Calculated properties

We ran r2SCAN with spin–orbit coupling on electrons in C<sub>3</sub>H<sub>5</sub>LiO<sub>2</sub> [P2<sub>1</sub>/c, #14] and found that its thermopower at 300 K for a doping level of 1e+18 cm⁻³ is -653 μV/K, its thermopower at 300 K for a doping level of 1e+19 cm⁻³ is -455 μV/K, its thermopower at 300 K for a doping level of 1e+20 cm⁻³ is -256 μV/K and its thermopower at 300 K for a doping level of 1e+21 cm⁻³ is -67 μV/K.